Calculations on the single-layer MoTe$_{2}$/TiN(100) interface with r2SCAN+rVV10 with HSE06 band edges (remark: this method failed a lab check: a barrier's change between two contacts, against spectra) yield an electron Schottky barrier of 0.198 eV and a hole Schottky barrier of 1.18 eV.